Computed values

formula  space group  case  functional  formation energy with Fermi level at valence band top (charge +1) [eV]  formation energy with Fermi level at valence band top (charge 0) [eV]  formation energy with Fermi level at valence band top (charge -1) [eV]  formation energy with Fermi level at valence band top (charge -2) [eV]  formation energy with Fermi level at valence band top (charge -3) [eV]
ZnCN2  I-42d  interstitial N, in equilibrium with the phases into which the crystal would decompose  r²SCAN with HSE06 band edges  1.24  4.00  6.13  9.72  13.06